Simulation summary

## NiRh2IrAl4 (R-3m, #166)
r2SCAN results
volume scaling exponent of the magnetic moment: 1.34

## Zr2NiSi (Amm2, #38)
r2SCAN results
volume scaling exponent of the magnetic moment: 2.99
K: 142 GPa

## zeta phase FeZn13
r2SCAN results
volume scaling exponent of the magnetic moment: 3.08
K: 81.5 GPa

## Fe2CoGe (P4/mmm, #123)
r2SCAN results
volume scaling exponent of the magnetic moment: 0.80
K: 142 GPa

## ZrNb2Mn3 (P4/mmm, #123)
r2SCAN results
volume scaling exponent of the magnetic moment: 1.77
K: 94.3 GPa

## Cr2C (P-3m1)
r2SCAN results
volume scaling exponent of the magnetic moment: 4.66
K: 143 GPa

## cobalt digermanide (CoGe2) (I4/mcm, #140)
r2SCAN results
volume scaling exponent of the magnetic moment: 14.1
K: 141 GPa

## Co3GeN (Cmcm, #63)
r2SCAN results
volume scaling exponent of the magnetic moment: 2.61
K: 195 GPa